Calculated properties

rev-vdW-DF2 predicts that SnO<sub>2</sub> [#186] has a unit-cell volume of 79.21 Å³ and a number of atoms in the cell of 6.